According to r2SCAN+U, SrCo(AsO$_4$)(OH) (P2$_1$2$_1$2$_1$) has an avg. Bader charge (Sr) of 1.67 e, an avg. Bader charge (Co) of 1.43 e, an avg. Bader charge (H) of 0.62 e, an avg. Bader charge (As) of 2.79 e and an avg. Bader charge (O) of -1.30 e.
At the r2SCAN+rVV10 level, C10H22Cl4N2Pt (P21/c) shows an avg. Bader charge (N) of -1.10 e, an avg. Bader charge (H) of 0.12 e, an avg. Bader charge (Pt) of 0.56 e, an avg. Bader charge (C) of 0.12 e and an avg. Bader charge (Cl) of -0.54 e.
At the r2SCAN level, Sc$_2$MnGeSi (C2/m) shows an avg. Bader charge (Sc) of 1.50 e, an avg. Bader charge (Mn) of -0.06 e, an avg. Bader charge (Ge) of -1.64 e and an avg. Bader charge (Si) of -1.31 e.
At the r2SCAN level, K$_3$VO$_2$(SO$_4$)$_2$ (P2$_1$) shows an avg. Bader charge (K) of 0.90 e, an avg. Bader charge (V) of 2.24 e, an avg. Bader charge (S) of 4.04 e and an avg. Bader charge (O) of -1.30 e.
At the r2SCAN level, AgVO$_3$ (R$\bar{3}$) shows an avg. Bader charge (Ag) of 0.80 e, an avg. Bader charge (V) of 2.29 e and an avg. Bader charge (O) of -1.03 e.
At the r2SCAN level, La$_2$ZnAl (P4/mmm) shows an avg. Bader charge (La) of 1.11 e, an avg. Bader charge (Zn) of -1.05 e and an avg. Bader charge (Al) of -1.17 e.
At the r2SCAN level, YBiSn$_2$O$_7$ (Imma) shows an avg. Bader charge (Y) of 2.29 e, an avg. Bader charge (Bi) of 2.00 e, an avg. Bader charge (Sn) of 2.58 e and an avg. Bader charge (O) of -1.35 e.
At the r2SCAN level, PdSe (P42/mmc) shows an avg. Bader charge (Pd) of 0.22 e and an avg. Bader charge (Se) of -0.22 e.
According to r2SCAN, Sc$_2$Au$_8$Zn (Immm) has an avg. Bader charge (Sc) of 1.73 e, an avg. Bader charge (Au) of -0.52 e and an avg. Bader charge (Zn) of 0.66 e.
At the r2SCAN+rVV10 level, C$_{10}$H$_9$BrN$_2$O$_3$ (P$\bar{1}$) shows an avg. Bader charge (C) of 0.34 e, an avg. Bader charge (H) of 0.20 e, an avg. Bader charge (O) of -1.22 e, an avg. Bader charge (N) of -0.69 e and an avg. Bader charge (Br) of -0.06 e.
At the r2SCAN+U level, K₃UF₇ (I4₁/a, no. 88) shows an avg. Bader charge (K) of 0.90 e, an avg. Bader charge (U) of 2.84 e and an avg. Bader charge (F) of -0.79 e.
According to r2SCAN+rVV10, C$_{20}$H$_{22}$Br$_2$I$_2$N$_8$O$_4$S$_2$ (P$\bar{1}$) has an avg. Bader charge (C) of 0.28 e, an avg. Bader charge (H) of 0.26 e, an avg. Bader charge (O) of -1.39 e, an avg. Bader charge (N) of -1.34 e, an avg. Bader charge (S) of 3.20 e and an avg. Bader charge (I) of -0.08 e.